- AlGa$_7$P$_7$Sb (space group Cm, monoclinic): SevenNet-0 (machine-learned potential) unit cell volume (32 atoms) 695.0 Å³
- Ga$_2$Al$_3$PSb$_4$ (space group R3m, rhombohedral): GGA-PBEsol unit-cell volume (hexagonal axes) 811.2 Å³, number of atoms in the cell 30, volume per atom 27.04 Å³
- BaSrZnLaTe$_4$ (space group P2/m, monoclinic): GGA-PBEsol volume of the conventional unit cell (Z = 1) 269.0 Å³
- Pd$_5$Pb$_3$ (space group P2/c, monoclinic): r²SCAN cell volume V (32 atoms) 607.4 Å³, volume per atom 18.98 Å³
- SnCd$_4$Se$_4$Te (space group R3m, rhombohedral): PET-MAD-S 1.6 (machine-learned potential) cell volume (hexagonal axes) 740.8 Å³, number of atoms in the cell 30
- TcCl$_3$ (space group P-62m, hexagonal): r2SCAN+rVV10 conventional cell volume 186.0 Å³, number of formula units Z 2, volume per atom 23.25 Å³
- HfZrCSe (space group P-3m1, trigonal): r²SCAN unit cell volume 129.4 Å³, number of formula units Z 2, volume per atom 16.17 Å³
- Mg$_2$Pt$_2$TlHgSi$_2$ (space group P3m1, trigonal): SevenNet-l3i5 (machine-learned potential) conventional cell volume (16 atoms) 326.1 Å³
- Cu$_2$Ga$_6$AsP$_3$Te$_4$ (space group Fmm2, orthorhombic): GGA-PBEsol cell volume (Z = 4) 1512 Å³
- CuNbO$_3$ (space group R-3c, rhombohedral): r²SCAN volume of the conventional unit cell (hexagonal axes) 330.6 Å³, number of atoms in the cell 30
- PtS2 (space group P-3m1): PBE+D3(BJ) unit cell volume 51.78 Å³, number of formula units Z 1, volume per atom 17.26 Å³
- LaPd$_2$Au$_4$ (space group I4/mmm, tetragonal): r²SCAN unit cell volume (Z = 2) 268.4 Å³, volume per atom 19.17 Å³
- Ti3MoIr2 (space group Cmmm): GGA-PBEsol conventional cell volume (Z = 2) 176.0 Å³, volume per atom 14.67 Å³
- Cu$_2$InGaTe$_4$ (space group I-42m, tetragonal): r²SCAN unit cell volume 460.5 Å³, number of formula units Z 2, volume per atom 28.78 Å³
- Cu$_2$NiO$_3$ (space group Pmmn, orthorhombic): r²SCAN (remark: not the ground state) unit-cell volume 117.4 Å³, number of atoms in the cell 12
- LiZnN (space group F-43m, cubic): HSE cell volume V (Z = 4) 115.3 Å³, volume per atom 9.610 Å³
- KBaO(OH) (space group Cmcm, orthorhombic): r2SCAN+rVV10 cell volume V 335.6 Å³, number of formula units Z 4, volume per atom 16.78 Å³
- LaY$_3$I$_2$O$_{12}$Cl$_2$ (space group P2$_1$2$_1$2, orthorhombic): r²SCAN cell volume 591.6 Å³, number of atoms in the cell 40
- LaNi$_{12}$B$_6$ (space group Cmc2$_1$, orthorhombic): r2SCAN+rVV10 volume of the unit cell 765.3 Å³, number of formula units Z 4
- Cs2Pb2STe2 (space group C2/m): GGA-PBEsol volume of the conventional unit cell 595.7 Å³, number of atoms in the cell 14
- RuCoNiAl (space group F-43m, cubic): GGA-PBEsol unit cell volume (16 atoms) 189.6 Å³
- GeSi3C3Sn (space group P3m1): rev-vdW-DF2 unit cell volume 114.0 Å³, number of atoms in the cell 8
- Nb$_2$Mo (space group I4/mmm, tetragonal): r²SCAN volume of the conventional unit cell 102.7 Å³, number of atoms in the cell 6
- In$_3$GaO$_6$ (space group R3, rhombohedral): MACE-MPA-0+D3(BJ) (machine-learned potential) unit cell volume (hexagonal axes) 363.4 Å³, number of atoms in the cell 30, volume per atom 12.11 Å³